Computed values

Compound, Space group, System, Functional, Remark, Result
SI2O6 (iodosyl sulfate), C2/c, "O vacancy defect, 8f (0.22, 0.49, 0.14), at equilibrium with the competing phases the host would decompose into", r2SCAN+rVV10 with HSE06 band edges, -, formation energy E_f of the defect with charge 0 for a Fermi level at the top of the valence band 0.66 eV; formation energy E_f of the defect with charge -1 for a Fermi level at the top of the valence band 2.75 eV; formation energy E_f of the defect with charge -2 for a Fermi level at the top of the valence band 5.32 eV
diamond (carbon), -, Mg at a substitutional site complexed with a C interstitial, HSE06, Mg_C–C_i(+2) has rearranged away from the named sites, E_bind for (Mg_C-C_i)^{+2} from Mg_C^{+1} + C_i^{+1} (energy released on pairing) 7.85 eV
Au8 Hf1, I4/mmm, -, r2SCAN, -, bare plasma frequency ωpl 4.77 eV; r.m.s. Fermi speed 6.12 ×10⁵ m/s; ρλ 14.2 ×10⁻¹⁶ Ω m²; smallest principal plasma frequency 4.61 eV; highest plasma frequency ωp in any direction 5.05 eV; ρλ product along the best axis 12.6 ×10⁻¹⁶ Ω m²
C11H20N2O4, P-1, -, r2SCAN+rVV10, -, hull distance 211 meV atom⁻¹; cohesive energy Ec 4.39 eV per atom; mass density 1.50 g/cm^3
HfNiGa, P-62m, +3% biaxial strain in the (0001) plane, r2SCAN, -, theoretical energy band gap 0.00 eV
B1 Ge1 Ta4, P4/mcc, -, r2SCAN, -, Fermi-level density of states g(EF) in the presence of SOC 0.38 per eV per atom
Ag5 Au1, P-62m, -, r2SCAN, -, perceptual lightness L* 96; colour parameter a* -3; b* (CIELAB color) 10; C* (CIELAB color) 10
Mo1 Se3 Te1 Zr1, P3m1, "P substituting for Se (site 3 of 3), 1-in-12 replacement", LDA, doubtful: it includes the strain energy of another functional's geometry, substitution energy E_sub 1.32 eV
C24H16S2, P21/c, 1.5 GPa, HSE06+D3, -, theoretical lowest direct bandgap 2.487 eV
F6 Li1 Mn1 V1, P321, T = 300 K, r2SCAN+U, -, ω at 50% κph accumulation 55 cm⁻¹; ω at 90% κph accumulation 162 cm⁻¹
B2NSb, R3m, -, PET-OMAD-S (machine-learned potential), -, lowest optical-branch frequency at the BZ center (negative for an imaginary mode) 90.13 cm⁻¹
Ca2 Ga1 Ge1, Amm2, -, r2SCAN, -, elastic constant C11 112 GPa; elastic constant C12 21.3 GPa; elastic constant C13 23.2 GPa; elastic constant C22 90.2 GPa; elastic constant C23 20.9 GPa; elastic constant C33 95.6 GPa
InP3O9 (indium metaphosphate), Cc, -, r2SCAN, signs depend on the cell's orientation, lattice contribution to the linear electro-optic coefficient r23 0.44 pm/V; lattice contribution to the linear electro-optic coefficient r42 0.01 pm/V; lattice contribution to the linear electro-optic coefficient r21 0.32 pm/V; lattice contribution to the linear electro-optic coefficient r33 0.15 pm/V; lattice contribution to the linear electro-optic coefficient r11 0.15 pm/V; lattice contribution to the linear electro-optic coefficient r51 -0.11 pm/V
Na2CN2, C2/m, -, r2SCAN, -, per-atom electron population of the occupied C(2p) states 2.0; occupied C 2p band center relative to the valence band maximum -4.66 eV; per-atom electron population of the occupied N(2p) states 4.1; occupied N 2p band center relative to the valence band maximum -2.78 eV
Cs1 F5 Pd1 Rb2, P4/mbm, electrons, r2SCAN with spin–orbit coupling, "The electrons are so heavy that they may hop rather than move in bands, which the calculation assumes", Seebeck coefficient at 600 K and a carrier concentration of 1e+18 cm⁻³ -801 uV/K; Seebeck coefficient at 600 K and a carrier concentration of 1e+19 cm⁻³ -602 uV/K; Seebeck coefficient at 600 K and a carrier concentration of 1e+20 cm⁻³ -403 uV/K; Seebeck coefficient at 600 K and a carrier concentration of 1e+21 cm⁻³ -197 uV/K
Al1 Ti4, I4/m, lattice parameters set to Zr4Al values, HSE06, -, magnetic moment per atom 0.52 Bohr magnetons per atom